Computed values

* CaAgCs₂Br₅ (space group No. 36): r²SCAN+rVV10 shifted to the HSE06 gap onset of direct absorption at 1 per μm 4.25 eV, calculated onset above band gap 0.07 eV, onset of direct absorption at 10 per μm 6.19 eV, direct absorption at 589 nm 0.00 per μm, efficiency of an ideal solar cell 0.5 μm thick by direct absorption 0.0 %
* ThAsTe (space group No. 129): r²SCAN+rVV10 interband ε2 (0.5 eV) 8.9, interband ε2 (0.75 eV) 2.8, interband ε2 (1 eV) 2.0, interband ε2 (1.25 eV) 2.7, interband ε2 (1.5 eV) 3.8, interband ε2 (2 eV) 5.7
* Sm₂O₂Te (space group No. 139): r²SCAN rms displacement along one axis at 0 K (Sm) 0.032 Å, rms displacement along one axis at 0 K (O) 0.054 Å, rms displacement along one axis at 0 K (Te) 0.042 Å
* Fm-3m Co2FeAl(100) on P-6m2 TaN(10-10): r²SCAN+rVV10 work of separation 4.00 J/m², shortest distance across 1.86 Å, contact potential -1.19 eV
* Ca₃SbBr₃ (space group No. 221): GGA-PBEsol energy of formation -1.80 eV per atom
* φ-In₂Ag (space group No. 140), iron at the silver position (Fe_Ag), 1 in 8: GGA-PBEsol substitution energy 0.88 eV
* MoSc₁₂C₇ (space group No. 148): r²SCAN nearest neighbours (Sc–C) 2.21 Å, nearest neighbours (Mo–C) 2.28 Å
* W₈Sn₅O₂₂ (space group No. 176), tungsten vacancy (V_W), site 12i at 0.06 0.22 0.56: r²SCAN with HSE06 band edges (remark: further charges may be stable) transition level above valence band (-1/-2) 1.41 eV, transition level below conduction band (-1/-2) 0.95 eV, transition level above valence band (-2/-3) 1.73 eV, transition level below conduction band (-2/-3) 0.63 eV, transition level above valence band (-3/-4) 1.92 eV, transition level below conduction band (-3/-4) 0.44 eV
* Mo₂Se₃S (space group No. 156), sulfur vacancy (V_S): HSE transition level above valence band (0/-1) 0.78 eV, transition level below conduction band (0/-1) 0.44 eV
* GeAs₂ (germanium diarsenide) (space group No. 55): HSE06+SOC undoped conductivity over relaxation time (a, 600 K) 2.7e-05 ×10¹⁸ per Ω m s, undoped conductivity over relaxation time (a, 900 K) 0.0026 ×10¹⁸ per Ω m s, undoped conductivity over relaxation time (b, 600 K) 2.7e-05 ×10¹⁸ per Ω m s, undoped conductivity over relaxation time (b, 900 K) 0.0032 ×10¹⁸ per Ω m s, undoped conductivity over relaxation time (c, 600 K) 6.4e-05 ×10¹⁸ per Ω m s, undoped conductivity over relaxation time (c, 900 K) 0.0075 ×10¹⁸ per Ω m s
* Ni2Pd2Pt (space group Immm): r²SCAN absorption of a small sphere in water (400 to 700 nm) 15 μm²/μm³, absorption of a small sphere in water (700 to 1350 nm) 2.9 μm²/μm³
* InGaAl4P2As4 (space group Cm): PET-OMat-S (machine-learned potential) energy of formation -0.44 eV per atom
* MoO₂H (space group No. 87): r²SCAN+U largest atomic moment 1.61 μB, magnetisation 0.00 T, lead of parallel spins over the best other order -29 meV per magnetic atom
* AlOF (aluminum oxyfluoride) (space group No. 14): r²SCAN shifted to the HSE06 gap refractive index at long wavelengths 1.51, electronic permittivity 2.29, refractive index at 589 nm 1.52, birefringence at long wavelengths 0.019, birefringence at 589 nm 0.020, Abbe number 93
* SnSrSiS₄ (space group No. 11), holes: HSE06+SOC Seebeck coefficient at 600 K (doping 1e+18 per cm³) 654 μV/K, Seebeck coefficient at 600 K (doping 1e+19 per cm³) 456 μV/K, Seebeck coefficient at 600 K (doping 1e+20 per cm³) 267 μV/K, Seebeck coefficient at 600 K (doping 1e+21 per cm³) 117 μV/K
* PuNbO4 (space group C2/c): r²SCAN electron mass (at 18° from the normal to the bc plane) 4.3 m_e, electron mass (along b) 6.1 m_e, electron mass (at 18° from c) 7.8 m_e
* Ni₃Pd (space group No. 12), no spin: GGA-PBEsol mean Fermi velocity 1.739 10⁵ m/s, energy relative to the ferromagnetic start 65.75 meV per Ni atom
* Zn₃Ba₂As₂O₂ (space group No. 139): r²SCAN+SOC (remark: The undoped crystal's own electrons and holes change the coefficient by 10 μV/K or more up to 10¹⁸ per cm³ at 600 K and up to 10¹⁹ at 900 K, and the second set's often at heavier doping and lower temperature too. Those values, of which some even have their sign reversed, hang on the gap, and on giving electrons and holes the same relaxation time. r2SCAN usually makes a gap too narrow. HSE06 gives these bands a gap of 0.96 eV) undoped Seebeck coefficient with scattering by density of states (300 K) -566 μV/K, undoped Seebeck coefficient with scattering by density of states (600 K) -405 μV/K, undoped Seebeck coefficient with scattering by density of states (900 K) -318 μV/K
* Ni₆Ca₂P₃ (space group No. 189): r²SCAN electrons per atom (filled shells, Ni 3d) 8.9, band centre from the Fermi level (filled shells, Ni 3d) -1.97 eV, electrons per atom (filled shells, P 3p) 4.1, band centre from the Fermi level (filled shells, P 3p) -4.46 eV
* Ge₃SiS₈ (space group No. 1): optB86b-vdW density 2.87 g/cm³
* crystalline MgMo on amorphous ZrO2 with 2 O/nm² between them: r²SCAN with HSE06 band edges (remark: a learned potential made the glass; doubtful) hole barrier 4.281 eV
* PtCoZrMg (space group No. 216): r²SCAN largest spin moment within a sphere 1.61 μB
* Ca2AgGa2 (space group C2/m): r²SCAN unscreened plasma energy of free electrons 3.08 eV, least unscreened plasma energy over polarisations 2.38 eV, lowest plasmon 11.99 eV, plasmonic quality −ε1/ε2 at 633 nm 0.49, sunlight absorbed by an opaque piece 39 %, daylight through a 10 nm film 31 %
* Ta₂SiB (space group No. 194): GGA-PBEsol bulk modulus 217 GPa